Simulation summary

When orthorhombic CsSmCdSe3 in Cmcm is calculated with r²SCAN+rVV10 shifted to the HSE06 gap (remark: 4f levels left out), the direct absorption edge (α = 1 μm⁻¹) is 3.14 eV, the theoretical offset of the absorption onset above the band gap is 0.10 eV, the direct absorption edge (α = 10 μm⁻¹) is 3.48 eV, the α at 589 nm (direct transitions only) is 0.00 per μm and the limiting efficiency of a 0.5-micrometre-thick solar cell based on the direct absorption spectrum is 3.2 %. We ran r²SCAN+rVV10 shifted to the HSE06 gap on Rb3TlS3 in C2/m and found that its direct absorption edge (α = 1 μm⁻¹) is 2.91 eV, its theoretical offset of the absorption onset above the band gap is 0.04 eV, its direct absorption edge (α = 10 μm⁻¹) is 3.31 eV, its α at 589 nm (direct transitions only) is 0.00 per μm and its limiting efficiency of a 0.5-micrometre-thick solar cell based on the direct absorption spectrum is 5.7 %. When LiBrCl4 in P-1 is calculated with r²SCAN+rVV10 shifted to the HSE06 gap, the direct absorption edge (α = 1 μm⁻¹) is 3.27 eV, the theoretical offset of the absorption onset above the band gap is 0.04 eV, the direct absorption edge (α = 10 μm⁻¹) is 3.45 eV, the α at 589 nm (direct transitions only) is 0.00 per μm and the limiting efficiency of a 0.5-micrometre-thick solar cell based on the direct absorption spectrum is 2.4 %. We ran r²SCAN+rVV10 shifted to the HSE06 gap on HgPuO2(TeO3)2 in C2/m and found that its direct absorption edge (α = 1 μm⁻¹) is 3.15 eV, its theoretical offset of the absorption onset above the band gap is 0.25 eV, its direct absorption edge (α = 10 μm⁻¹) is 4.21 eV, its α at 589 nm (direct transitions only) is 0.00 per μm and its limiting efficiency of a 0.5-micrometre-thick solar cell based on the direct absorption spectrum is 2.0 %. When tetragonal Li2CuHfO4 in I-4m2 is calculated with r²SCAN shifted to the HSE06 gap, the direct absorption edge (α = 1 μm⁻¹) is 2.95 eV, the theoretical offset of the absorption onset above the band gap is 0.04 eV, the direct absorption edge (α = 10 μm⁻¹) is 3.12 eV, the α at 589 nm (direct transitions only) is 0.00 per μm and the limiting efficiency of a 0.5-micrometre-thick solar cell based on the direct absorption spectrum is 5.1 %. When monoclinic Dy2O3 in C2/m is calculated with r²SCAN shifted to the HSE06 gap (remark: 4f levels left out), the direct absorption edge (α = 1 μm⁻¹) is 5.87 eV, the theoretical offset of the absorption onset above the band gap is 0.31 eV, the direct absorption edge (α = 10 μm⁻¹) is 6.44 eV, the α at 589 nm (direct transitions only) is 0.00 per μm and the limiting efficiency of a 0.5-micrometre-thick solar cell based on the direct absorption spectrum is 0.0 %. We ran r²SCAN shifted to the HSE06 gap+SOC on rhombohedral RbAg2BiCl6 in R3 and found that its direct absorption edge (α = 1 μm⁻¹) is 3.02 eV, its theoretical offset of the absorption onset above the band gap is 0.06 eV, its direct absorption edge (α = 10 μm⁻¹) is 3.80 eV, its α at 589 nm (direct transitions only) is 0.00 per μm and its limiting efficiency of a 0.5-micrometre-thick solar cell based on the direct absorption spectrum is 4.1 %. We ran r²SCAN+rVV10 shifted to the HSE06 gap on triclinic C8H6Br4 in P-1 and found that its direct absorption edge (α = 1 μm⁻¹) is 4.06 eV, its theoretical offset of the absorption onset above the band gap is 0.19 eV, its direct absorption edge (α = 10 μm⁻¹) is 4.14 eV, its α at 589 nm (direct transitions only) is 0.00 per μm and its limiting efficiency of a 0.5-micrometre-thick solar cell based on the direct absorption spectrum is 0.0 %. We ran r²SCAN shifted to the HSE06 gap on orthorhombic ordered Rb0.25Na0.5Li0.25H in Cmcm and found that its direct absorption edge (α = 1 μm⁻¹) is 4.86 eV, its theoretical offset of the absorption onset above the band gap is 0.15 eV, its direct absorption edge (α = 10 μm⁻¹) is 5.39 eV, its α at 589 nm (direct transitions only) is 0.00 per μm and its limiting efficiency of a 0.5-micrometre-thick solar cell based on the direct absorption spectrum is 0.0 %. When orthorhombic LiCoPaO4 in Imma is calculated with r²SCAN+U shifted to the HSE06 gap, the direct absorption edge (α = 1 μm⁻¹) is 4.52 eV, the theoretical offset of the absorption onset above the band gap is 0.14 eV, the direct absorption edge (α = 10 μm⁻¹) is 4.81 eV, the α at 589 nm (direct transitions only) is 0.00 per μm and the limiting efficiency of a 0.5-micrometre-thick solar cell based on the direct absorption spectrum is 0.0 %. When rhombohedral InVF6 in R-3 is calculated with r²SCAN+U shifted to the HSE06 gap, the direct absorption edge (α = 1 μm⁻¹) is 5.26 eV, the theoretical offset of the absorption onset above the band gap is 1.53 eV, the direct absorption edge (α = 10 μm⁻¹) is 7.40 eV, the α at 589 nm (direct transitions only) is 0.00 per μm and the limiting efficiency of a 0.5-micrometre-thick solar cell based on the direct absorption spectrum is 0.1 %. We ran r²SCAN+rVV10 shifted to the HSE06 gap on tetragonal Cs2NpBr5Cl in I4mm and found that its direct absorption edge (α = 1 μm⁻¹) is 3.44 eV, its theoretical offset of the absorption onset above the band gap is 0.16 eV, its direct absorption edge (α = 10 μm⁻¹) is 4.44 eV, its α at 589 nm (direct transitions only) is 0.00 per μm and its limiting efficiency of a 0.5-micrometre-thick solar cell based on the direct absorption spectrum is 0.5 %.